Computed values

r2SCAN+rVV10 predicts that Ba2Sn (Fm-3m) has a volume of 48.8 Å³/atom. r2SCAN+rVV10 gives CdCl2·H2O (Cmcm) a hydrogen electric field gradient (Vzz) of 3.65 ×10²¹ V/m², a (Vxx − Vyy)/Vzz at the H site of 0.10, a size of the H NMR quadrupolar coupling CQ of 0.253 MHz, a highest ν_NQR(H) of 0.196 MHz, a chlorine electric field gradient (Vzz) of -7.41 ×10²¹ V/m² and a (Vxx − Vyy)/Vzz at the Cl site of 0.08.